First-principles data

PBEsol run on YCd2ZnP3 (yttrium cadmium zinc phosphide) (P63/mmc) finished: cell volume V (14 atoms) = 298.3 Å³